Calculated properties

* AuNi2La4 (space group Cc, no. 9): r2SCAN average La Bader charge 1.10 e, average Ni Bader charge -1.42 e, average Au Bader charge -1.59 e
* AlZnY (space group Ima2, no. 46): r2SCAN average Y Bader charge 1.53 e, average Zn Bader charge -0.94 e, average Al Bader charge -0.60 e
* ScVO8Se2 (space group P2_1/c, no. 14): r2SCAN average Sc Bader charge 2.19 e, average V Bader charge 2.30 e, average Se Bader charge 2.15 e, average O Bader charge -1.10 e
* Pb2NaCs3F9 (space group P-3m1, no. 164): r2SCAN average Cs Bader charge 0.92 e, average Na Bader charge 0.91 e, average Pb Bader charge 1.74 e, average F Bader charge -0.79 e
* Rb4PbCu3F12 (space group Im-3m): r2SCAN+U average Rb Bader charge 0.90 e, average Pb Bader charge 1.62 e, average Cu Bader charge 1.44 e, average F Bader charge -0.80 e
* Co5Fe6Mn (space group Cmmm, no. 65): r2SCAN average Mn Bader charge 0.22 e, average Fe Bader charge 0.19 e, average Co Bader charge -0.27 e
* NbZrTe4 (space group P2/m, no. 10): r2SCAN+rVV10 average Zr Bader charge 1.67 e, average Nb Bader charge 1.28 e, average Te Bader charge -0.74 e
* BaAs2O6 (space group P63/mcm): r2SCAN average Ba Bader charge 1.70 e, average As Bader charge 2.86 e, average O Bader charge -1.24 e
* Gd3N2S (space group P-3m1, no. 164): r2SCAN average Gd Bader charge 1.73 e, average N Bader charge -1.90 e, average S Bader charge -1.41 e
* Zn4B6O12Se (space group I-43m, no. 217): r2SCAN average Zn Bader charge 1.25 e, average B Bader charge 2.45 e, average O Bader charge -1.57 e, average Se Bader charge -0.82 e
* CaCsH2F (space group P4/mmm, no. 123): r2SCAN average Cs Bader charge 0.80 e, average Ca Bader charge 1.57 e, average H Bader charge -0.75 e, average F Bader charge -0.87 e
* Ca5In2Ga2 (space group Cmce): r2SCAN average Ca Bader charge 1.31 e, average In Bader charge -1.63 e, average Ga Bader charge -1.63 e